[r2SCAN] LiIr2P2 [P3121]: unit cell volume = 253.9 Å³, number of formula units Z = 3
[r2SCAN] Hf4NiGa [I422]: unit cell volume = 223.9 Å³, number of atoms in the cell = 12, volume per atom = 18.66 Å³